First-principles data

rhombohedral SnBiSbTe4 in R3m by rev-vdW-DF2 → conventional cell volume (hexagonal axes) 700.4 Å³, number of formula units Z 3, volume per atom 33.35 Å³
orthorhombic Cs2MgMnAg2S4 in C222 by r²SCAN → conventional cell volume (Z = 2) 544.8 Å³
Ba3SrTa2O9 in P63/mmc by HSE06 → conventional cell volume (Z = 2) 498.9 Å³
cubic TaNb in Pm-3m by optB88-vdW → conventional cell volume 36.20 Å³, number of formula units Z 1
orthorhombic Fe3Co in Cmmm by LDA → conventional cell volume (8 atoms) 83.45 Å³
Ba2In2O5 in P4/mmm by HSE06 → conventional cell volume 147.7 Å³, number of atoms in the cell 9, volume per atom 16.41 Å³
hexagonal EuAuSb in P6_3/mmc by PBE+D3 → conventional cell volume 152.8 Å³, number of atoms in the cell 6, volume per atom 25.46 Å³
ScTi2Se4 in C2/m by r²SCAN → conventional cell volume 295.4 Å³, number of atoms in the cell 14
rhombohedral ZrSnN2 in R3m by r²SCAN → conventional cell volume (hexagonal axes, Z = 3) 198.5 Å³
orthorhombic Ag5NiSn2 in Pmm2 by LDA → conventional cell volume 133.0 Å³, number of formula units Z 1
monoclinic Ag2CdGeTe2S2 in C2 by r²SCAN → conventional cell volume (16 atoms) 438.5 Å³
tetragonal TiTa3S2 in P4/nmm by vdW-DF3-opt2 → conventional cell volume (12 atoms) 200.0 Å³, volume per atom 16.67 Å³
rhombohedral NaZnSeH in R-3m by PET-OMAD-S (machine-learned potential) → conventional cell volume (hexagonal axes, Z = 6) 434.2 Å³, volume per atom 18.09 Å³
cubic vanadium (V) in Im-3m by MEAM (force field) → conventional cell volume (2 atoms) 27.85 Å³
rhombohedral zinc chloroborate boracite by r2SCAN+rVV10 → conventional cell volume (hexagonal axes) 1310 Å³, number of atoms in the cell 144, volume per atom 9.100 Å³
cinnabar-type cadmium telluride by PBE → conventional cell volume (Z = 3) 191.6 Å³
CaAuAl in Pnma by r²SCAN → conventional cell volume (12 atoms) 255.0 Å³, volume per atom 21.25 Å³
SbO2F in C2/m by r2SCAN+rVV10 → conventional cell volume 202.2 Å³, number of atoms in the cell 16
monoclinic Al2TaO5F in C2/m by r2SCAN+D4 → conventional cell volume 426.2 Å³, number of formula units Z 4
Ru5ZnSi4 in P4/mmm by r²SCAN → conventional cell volume (Z = 1) 125.6 Å³
monoclinic V2NiAs in P2_1/m by PBEsol → conventional cell volume 103.9 Å³, number of formula units Z 2
trigonal Al8N5P3 in P3m1 by HISS → conventional cell volume 215.6 Å³, number of formula units Z 1, volume per atom 13.47 Å³
BaZnO2 in P3121 by r²SCAN → conventional cell volume 201.5 Å³, number of atoms in the cell 12, volume per atom 16.79 Å³
monoclinic Ti4Rh2Pd3 in C2/m by r²SCAN → conventional cell volume (Z = 2) 271.3 Å³